First-principles data

Crystal	Space group	Method	Remark	Magnetic moment per formula unit [μB]
Lu2SiBr2	P-3m1, no. 164	HSE06+D3	-	0.00
Fe2P2O7	C2/m, no. 12	r2SCAN+U	-	0.00
half-Heusler ZrCoSb	F-43m, no. 216	r2SCAN+rVV10	-	0.00
YCo4Cu	P-3m1, no. 164	DFT (r2SCAN)	-	6.10
post-perovskite CaIrO3	-	r2SCAN+D3	in its own antiferromagnetic order	0.00
Sc6SiTe5	C2/m	DFT (r2SCAN)	-	0.98
Nb3AlC	Cmcm, no. 63	DFT (r2SCAN)	-	0.00
NaCaLuF6	P3	r2SCAN0	-	0.00
Sc4Zr3TiIn4	C2/m	DFT (r2SCAN)	another spin order may be lower	6.94
AlV2O4	Cmmm, no. 65	DFT (r2SCAN)	-	0.00
HfZnAs2	P3m1, no. 156	hybrid DFT (HSE06)	-	0.00
CaY2Te4	Pnma, no. 62	r2SCAN+rVV10	-	0.00